First-principles data

C17H11Cl2N3Zn (P-1) by r2SCAN+rVV10 => unit cell volume 741.9 Å³, number of formula units Z 2
VO (vanadium monoxide) (P-62m, No. 189) by PBEsol (remark: doubtful) => cell volume 56.67 Å³, number of atoms in the cell 6
Mg3Zn2Se2Te3 (Imm2) by PBEsol => cell volume V 569.3 Å³, number of formula units Z 2, volume per atom 28.46 Å³
Be2SiTa3 (Pnma, No. 62) by r2SCAN => unit cell volume 327.6 Å³, number of formula units Z 4, volume per atom 13.65 Å³
Os2SiTi (Fm-3m, No. 225) by PBEsol => conventional cell volume 214.1 Å³, number of atoms in the cell 16, volume per atom 13.38 Å³
LiRuSc2 (Fm-3m, No. 225) by r2SCAN+rVV10 => unit cell volume (16 atoms) 274.6 Å³
NaO3Ti (P4mm, No. 99) by r2SCAN+rVV10 => conventional cell volume (5 atoms) 63.94 Å³
AlSb (aluminum antimonide) (Cm, No. 8) by PBEsol => unit cell volume (Z = 6) 291.4 Å³
MgTi (P-6m2) by optB88-vdW => cell volume (Z = 3) 115.6 Å³, volume per atom 19.27 Å³
ClRhTe (P-3m1, No. 164) by r2SCAN+rVV10 => volume of the conventional unit cell 139.8 Å³, number of atoms in the cell 6
Co9P (Cmcm, No. 63) by r2SCAN => unit cell volume 431.2 Å³, number of atoms in the cell 40
Ge2NbSc2Ti (P-4m2, No. 115) by r2SCAN => conventional cell volume 112.5 Å³, number of formula units Z 1
Na2OSb2Ti2 (I4/mmm, No. 139) by rev-vdW-DF2 => conventional cell volume (14 atoms) 282.8 Å³
BaZn (Pm-3m) by PBEsol => unit cell volume 63.54 Å³, number of formula units Z 1
orthorhombic perovskite magnesium titanate by MACE-MPA-0 (machine-learned potential) => unit cell volume 202.8 Å³, number of formula units Z 4
NaO6ReSr2 (P21/c, No. 14) by r2SCAN => unit-cell volume 269.4 Å³, number of atoms in the cell 20
Cs2SCl2Br4 (I4/mmm) by r2SCAN => unit cell volume 601.7 Å³, number of atoms in the cell 18
C13O4Si15 (I-4m2, No. 119) by r2SCAN+rVV10 => conventional cell volume 647.0 Å³, number of atoms in the cell 64
scheelite-type hafnium germanate by SevenNet-0 (machine-learned potential) => unit cell volume 252.8 Å³, number of atoms in the cell 24
TiO2 (titanium dioxide) (P3221, No. 154) by PET-OMat-S+D3(BJ) (machine-learned potential) => cell volume V 155.3 Å³, number of formula units Z 3, volume per atom 17.25 Å³
IrAuIn2 (Fm-3m) by TPSS => conventional cell volume 291.1 Å³, number of atoms in the cell 16, volume per atom 18.19 Å³
BiScZr (I4/mmm, No. 139) by PBE => cell volume V (Z = 4) 293.0 Å³, volume per atom 24.42 Å³
As2NiO6 (P-31m, No. 162) by SevenNet-0 (machine-learned potential) => conventional cell volume 92.20 Å³, number of atoms in the cell 9, volume per atom 10.24 Å³
Hf2InSi2 (Immm, No. 71) by PBEsol => volume of the conventional unit cell 177.4 Å³, number of formula units Z 2
V11Ir (Immm) by HSE06 => cell volume (Z = 2) 312.3 Å³, volume per atom 13.01 Å³
Sn2Ta2O7 (Fd-3m) by RPBE => unit cell volume (88 atoms) 1260 Å³
V2Pt3Pd (Pmm2) by HSE06 => cell volume V 84.94 Å³, number of atoms in the cell 6, volume per atom 14.16 Å³
CuGe4S2Se3 (R3m, No. 160) by PBEsol => volume of the conventional unit cell (hexagonal axes, Z = 3) 611.5 Å³
PtCo2NiSi8 (C2/m) by GFN1-xTB (tight binding) => unit-cell volume 356.8 Å³, number of formula units Z 2, volume per atom 14.87 Å³
IrO4Ru (I41md, No. 109) by PBEsol => unit cell volume (Z = 4) 249.4 Å³
CsF3Nb (Pm-3m, No. 221) by HSE06 => volume of the conventional unit cell (Z = 1) 83.72 Å³
Lu5Zr2TiN8 (C2/m) by r2SCAN => unit cell volume (Z = 2) 395.8 Å³